Crystal	Space group	Functional	Remark	Result
Cs₂HgPdF₆	Fm3̄m, cubic	r2SCAN	-	magnetic moment per formula unit 0.00 μB
PtPb₃Bi	P4₂/mnm, tetragonal	r2SCAN+rVV10	-	net magnetic moment 0.00 μB per formula unit
B13N11	C2/m	r2SCAN	-	net magnetic moment per formula unit 0.00 μB
La5Si3	I4/mcm	r2SCAN0	-	total magnetic moment 0.13 μB/formula unit
RbFe₂S₃	Cmcm, orthorhombic	PBE	other calculations of this phase find no net moment	magnetic moment per formula unit 0.94 μB
Fe2Co5Ni	I4/mmm	LDA	-	total spin moment per formula unit 12.4 μB
BaTeS₃	P2₁/m, monoclinic	r2SCAN	-	total magnetic moment 0.00 μB per formula unit
Fe6In2N	Fm-3m	v2-sregTM	another spin order may be lower	magnetic moment 11.72 μB/formula unit
Pb₃TiO₅	Pmmn, orthorhombic	r2SCAN	-	total spin moment per formula unit 0.00 μB
Sr₂Pt₂In	C2/c, monoclinic	PBE	-	total magnetic moment per formula unit 0.00 μB
CuSbTeSe	Pnma, orthorhombic	HSE06+D3	-	total spin moment per formula unit 0.00 μB
L12 MnPt₃	-	PBE	-	magnetic moment 4.37 μB/formula unit
NiVF6	P-1	r2SCAN+U	-	magnetic moment per formula unit 0.00 μB
Hg₂AsO₃	P3̄1m, trigonal	r2SCAN+rVV10	-	net magnetic moment 0.00 μB/formula unit
NaCl-type CdTe	-	r2SCAN+rVV10	-	net magnetic moment per formula unit 0.00 μB
Cu₂CoF₄	P4₁22, tetragonal	r2SCAN	-	net moment 0.00 μB/formula unit
AuVC₂O₆	R3̄, rhombohedral	WC	another spin order may be lower	magnetic moment 2.0 μB per formula unit
CoNi	P6̄m2, hexagonal	r2SCAN	-	total magnetic moment 2.6 μB per formula unit
GaNbO₄	C2/m, monoclinic	r2SCAN	-	magnetic moment per formula unit 0.00 μB
NbV₂MoS₆	R3, rhombohedral	r2SCAN	doubtful: it relaxed to a cell whose proportions differ from the given one's by over 8%; another spin order may be lower	total spin moment 4.56 μB/formula unit
MoPt₂Se₄Te₂	C2/m, monoclinic	rVV10+SOC	another spin order may be lower	magnetic moment per formula unit 2.32 μB
honeycomb Na₂IrO₃	-	r2SCAN	the magnetic order is undecided	magnetic moment 1.00 μB per formula unit
Ni2VGa	P4/mmm	r2SCAN	-	net magnetic moment 2.22 μB per formula unit
TiAs	P6₃/mmc, hexagonal	r2SCAN	-	total magnetic moment 0.00 μB per formula unit